formula, symmetry, functional, result
cubic Sr4Ga10Ge13, No. 217, DFT (r2SCAN), volume of the unit cell 1209 Å³; number of formula units Z 2
Pd3Au2Hg2Cd4, Cmmm, DFT-PBEsol, volume of the unit cell (Z = 2) 394.9 Å³
monoclinic lithium ruthenate (Li2RuO3), No. 15, DFT (r2SCAN), volume of the unit cell (48 atoms) 415.7 Å³
monoclinic Y2Sc3N5, No. 12, DFT (r2SCAN), volume of the unit cell (20 atoms) 255.8 Å³
hexagonal BaPd, No. 194, DFT-PBEsol, volume of the unit cell 118.5 Å³; number of formula units Z 2
monoclinic In3P2As, No. 8, DFT-PBEsol, volume of the unit cell 627.5 Å³; number of formula units Z 4; volume per atom 26.15 Å³
monoclinic InGaAl2O6, No. 8, SevenNet-0 (machine-learned potential), volume of the unit cell (20 atoms) 226.2 Å³; volume per atom 11.31 Å³
orthorhombic K4Li2AsP, No. 38, DFT-PBE, volume of the unit cell 477.0 Å³; number of formula units Z 2